Calculated properties

Formula	Space group	System	Method	Remark	Result
ordered Ga₀.₅Al₀.₅N	Pmc2₁, no. 26	C dopant on a N site (C(N)), site 2a at 0 0.17 0.39, in the growth that favours it most	r2SCAN with HSE06 band edges	-	formation energy at the VBM for charge state 0 3.17 eV; formation energy at the VBM for charge state -1 4.66 eV
MgBa₂As₂	Cmc2₁, no. 36	Ba-site vacancy (V(Ba)), site 4a at 0 0.04 0, in the growth that favours it most	r2SCAN+rVV10 with HSE06 band edges	-	formation energy at the VBM for charge state -1 3.43 eV; formation energy at the VBM for charge state -2 3.67 eV
CuAu-ordered Ga₀.₅Al₀.₅As	-	Si dopant on an Al site (Si(Al)), in the growth that favours it most	r2SCAN with HSE06 band edges	-	formation energy at the VBM for charge state +1 -0.57 eV; formation energy at the VBM for charge state 0 1.25 eV; formation energy at the VBM for charge state -1 3.40 eV
SrAl4O7	C2/c	F on O's site, site 4e at 0 0.47 0.25, in the growth that favours it most	r2SCAN with HSE06 band edges	further charges may be stable	formation energy at the VBM for charge state +1 -2.81 eV; formation energy at the VBM for charge state -1 7.39 eV
Sn₂BaO₃	C2/c, no. 15	F dopant on an O site (F(O)), site 4e at 0 0.63 0.25, in the growth that favours it most	r2SCAN with HSE06 band edges	-	formation energy at the VBM for charge state 0 1.64 eV; formation energy at the VBM for charge state -1 2.65 eV
SrB₂O₄	Pbcn, no. 60	O-site vacancy (V(O)), site 8d at 0.09 0.24 0.59, in the growth that favours it most	r2SCAN with HSE06 band edges	-	formation energy at the VBM for charge state +2 -4.85 eV; formation energy at the VBM for charge state +1 -1.18 eV; formation energy at the VBM for charge state 0 2.23 eV; formation energy at the VBM for charge state -1 8.80 eV; formation energy at the VBM for charge state -2 16.40 eV
ordered Sc₀.₅Al₀.₅N	Pmc2₁, no. 26	C dopant on a N site (C(N)), site 2a at 0 0.18 0.56, in the growth that favours it most	r2SCAN with HSE06 band edges	-	formation energy at the VBM for charge state +1 0.57 eV; formation energy at the VBM for charge state 0 1.52 eV; formation energy at the VBM for charge state -1 3.17 eV
AlGeP	P3m1	C on P's site, site 1c at 2/3 1/3 0.41, in the growth that favours it most	r2SCAN with HSE06 band edges	-	formation energy at the VBM for charge state 0 1.50 eV; formation energy at the VBM for charge state -1 1.53 eV
MgSrBaSi₂O₇	P2₁, no. 4	Si-site vacancy (V(Si)), site 2a at 0.44 0.47 0.6, in the growth that favours it most	r2SCAN with HSE06 band edges	-	formation energy at the VBM for charge state +3 2.48 eV; formation energy at the VBM for charge state +2 2.45 eV; formation energy at the VBM for charge state +1 3.35 eV; formation energy at the VBM for charge state 0 5.38 eV; formation energy at the VBM for charge state -1 8.16 eV; formation energy at the VBM for charge state -2 11.65 eV
MgCu₂SiS₄	I-42m, no. 121	Mg-site vacancy (V(Mg)), in the growth that favours it most	r2SCAN with HSE06 band edges	-	formation energy at the VBM for charge state +2 3.38 eV; formation energy at the VBM for charge state 0 2.75 eV; formation energy at the VBM for charge state -1 2.84 eV; formation energy at the VBM for charge state -2 3.44 eV
HgAg₂GeTe₂S₂	C2, no. 5	Li dopant on a Hg site (Li(Hg)), in the growth that favours it most	r2SCAN+rVV10 with HSE06 band edges	-	formation energy at the VBM for charge state 0 0.89 eV; formation energy at the VBM for charge state -1 0.93 eV
SnIn₂ZnP₄	I-42m, no. 121	Sb dopant on a Sn site (Sb(Sn)), in the growth that favours it most	r2SCAN with HSE06 band edges	-	formation energy at the VBM for charge state +1 0.23 eV; formation energy at the VBM for charge state 0 1.39 eV; formation energy at the VBM for charge state -1 2.93 eV